First-principles data

* spinel MnIn2O4, temperature: 600 K: r²SCAN+U cubic anharmonicity of the forces at classical thermal amplitudes as a percentage of the harmonic term 25, 4ph percentage of the scattering rate of heat-carrying modes 10, Wigner coherence term as a percentage of total κL 5
* GdSI (space group Pmmn), at 300 K: r²SCAN+rVV10 cubic anharmonicity of the forces at classical thermal amplitudes as a percentage of the harmonic term 19, 4ph percentage of the scattering rate of heat-carrying modes 28, Wigner coherence term as a percentage of total κL 3
* Ca5Sb3F (space group I4/mcm, #140), temperature: 300 K: r²SCAN+rVV10 cubic anharmonicity of the forces at classical thermal amplitudes as a percentage of the harmonic term 18, 4ph percentage of the scattering rate of heat-carrying modes 12, Wigner coherence term as a percentage of total κL 17
* TiMnIrSi (space group F-43m, #216), temperature: 300 K: DFT-r2SCAN cubic anharmonicity of the forces at classical thermal amplitudes as a percentage of the harmonic term 11, 4ph percentage of the scattering rate of heat-carrying modes 3, Wigner coherence term as a percentage of total κL 1
* LaP5O14 (space group P21/c), at 300 K: DFT-r2SCAN cubic anharmonicity of the forces at classical thermal amplitudes as a percentage of the harmonic term 13
* Al3O3(PO4) (space group R3m, #160), temperature: 300 K: DFT-r2SCAN cubic anharmonicity of the forces at classical thermal amplitudes as a percentage of the harmonic term 12, 4ph percentage of the scattering rate of heat-carrying modes 15, Wigner coherence term as a percentage of total κL 3
* AgGa3As2Se2 (space group P-4m2, #115), temperature: 300 K: DFT-r2SCAN cubic anharmonicity of the forces at classical thermal amplitudes as a percentage of the harmonic term 19, 4ph percentage of the scattering rate of heat-carrying modes 23, Wigner coherence term as a percentage of total κL 5
* SrRuIrO6 (space group P312), at 300 K: DFT-r2SCAN cubic anharmonicity of the forces at classical thermal amplitudes as a percentage of the harmonic term 17, 4ph percentage of the scattering rate of heat-carrying modes 6, Wigner coherence term as a percentage of total κL 3
* La2Zr2O7 (lanthanum zirconate) (space group C2/m, #12), temperature: 300 K: DFT-r2SCAN cubic anharmonicity of the forces at classical thermal amplitudes as a percentage of the harmonic term 15, 4ph percentage of the scattering rate of heat-carrying modes 9, Wigner coherence term as a percentage of total κL 6
* FeAl(BO3)2 (space group R-3, #148), temperature: 300 K: r²SCAN+U cubic anharmonicity of the forces at classical thermal amplitudes as a percentage of the harmonic term 12, 4ph percentage of the scattering rate of heat-carrying modes 3, Wigner coherence term as a percentage of total κL 1
* ZnSnSbAs (space group R3m, #160), temperature: 600 K: r²SCAN+rVV10 cubic anharmonicity of the forces at classical thermal amplitudes as a percentage of the harmonic term 26, 4ph percentage of the scattering rate of heat-carrying modes 25, Wigner coherence term as a percentage of total κL 2
* RaAc2PtO5 (space group P4/mbm), at 600 K: DFT-r2SCAN cubic anharmonicity of the forces at classical thermal amplitudes as a percentage of the harmonic term 21, 4ph percentage of the scattering rate of heat-carrying modes 18, Wigner coherence term as a percentage of total κL 29
* CaRuO3 (space group Cmcm), at 300 K: DFT-r2SCAN cubic anharmonicity of the forces at classical thermal amplitudes as a percentage of the harmonic term 15, 4ph percentage of the scattering rate of heat-carrying modes 5, Wigner coherence term as a percentage of total κL 2
* α-bismuth niobate, temperature: 300 K: DFT-r2SCAN cubic anharmonicity of the forces at classical thermal amplitudes as a percentage of the harmonic term 14, 4ph percentage of the scattering rate of heat-carrying modes 14, Wigner coherence term as a percentage of total κL 20
* BaBiSbO6 (space group P-31c, #163), temperature: 300 K: DFT-r2SCAN cubic anharmonicity of the forces at classical thermal amplitudes as a percentage of the harmonic term 14, 4ph percentage of the scattering rate of heat-carrying modes 6, Wigner coherence term as a percentage of total κL 4
* MgCdS2 (space group P-4m2, #115), temperature: 300 K: DFT-r2SCAN cubic anharmonicity of the forces at classical thermal amplitudes as a percentage of the harmonic term 21, 4ph percentage of the scattering rate of heat-carrying modes 14, Wigner coherence term as a percentage of total κL 1